Simulation summary

Task: estimate the r2SCAN with HSE06's shift result for amorphous Hf43Al35Si22 oxide (remark: a learned potential made the glass).
Answer: theoretical E_Tauc 5.826 eV and refractive index at 633 nm 1.839